First-principles data

hcp cobalt metal (Co) (P6$_3$/mmc, No. 194) (-1.6% [1$\bar{1}$00] uniaxial strain) was studied in PBEsol+DMFT, where its Sommerfeld constant equals 12.33 mJ/(mol K²). Experimentally, unstrained Co (P63/mmc) has a Sommerfeld coefficient of 4.73 mJ/(mol K²) (low-temperature specific heat). Within r2SCAN, UScK$_2$S$_4$ (P2/m, No. 10) is found to have an energy above the ground-state hull of 21 meV atom⁻¹, an atomization energy per atom of 4.78 eV atom⁻¹, an unrenormalised electronic heat capacity coefficient of 2.56 mJ/(mol K²), a mass per unit volume of 4.04 g/cm³ and a formation energy per atom including spin-orbit coupling of -1.893 eV atom⁻¹. Ti$_2$FeMnO$_6$ (P1, No. 1) was studied in r2SCAN+U, where its constant-volume heat capacity at 50 K equals 19 J/(mol K), its constant-volume heat capacity at 100 K equals 69 J/(mol K), its constant-volume heat capacity at 200 K equals 150 J/(mol K), its constant-volume heat capacity at 298 K equals 191 J/(mol K), its constant-volume heat capacity at 600 K equals 232 J/(mol K) and its constant-volume heat capacity at 1000 K equals 243 J/(mol K). Within PET-MAD, harmonic, at constant volume, on a structure that the potential relaxed and DFT didn't, Pd$_3$TiSi$_3$ (Cmcm, No. 63) is found to have a lattice specific heat C$_v$ at 298 K (harmonic phonons, ML potential) of 157.5 J/(mol K). Within r2SCAN, AlCu$_2$Ti$_2$ (P4$_2$/mnm, No. 136) is found to have an energy above the ground-state hull of 31 meV atom⁻¹, an atomization energy per atom of 4.42 eV atom⁻¹, a density of states at the Fermi level of 0.31 per eV per atom, an unrenormalised electronic heat capacity coefficient of 3.70 mJ/(mol K²) and a mass per unit volume of 5.72 g/cm³. Within r2SCAN, Ca3LaGa2 (Pmc21) is found to have an energy above the ground-state hull of 43 meV atom⁻¹, an atomization energy per atom of 3.06 eV atom⁻¹, a density of states at the Fermi level of 0.85 per eV per atom, an unrenormalised electronic heat capacity coefficient of 12.06 mJ/(mol K²) and a mass per unit volume of 3.72 g/cm³. Within r2SCAN, AuCo$_2$La$_6$ (Immm, No. 71) is found to have an energy above the ground-state hull of 49 meV atom⁻¹, an atomization energy per atom of 4.25 eV atom⁻¹, a density of states at the Fermi level of 0.83 per eV per atom, an unrenormalised electronic heat capacity coefficient of 17.64 mJ/(mol K²), a mass per unit volume of 7.57 g/cm³ and a formation energy per atom including spin-orbit coupling of -0.206 eV atom⁻¹. Within r2SCAN, half-Heusler RhHfSb is found to have a phonon entropy at 50 K of 9.0 J/(mol K), a phonon entropy at 100 K of 34.5 J/(mol K), a phonon entropy at 200 K of 76.2 J/(mol K), a phonon entropy at 298 K of 103.8 J/(mol K), a phonon entropy at 600 K of 154.8 J/(mol K) and a phonon entropy at 1000 K of 192.9 J/(mol K).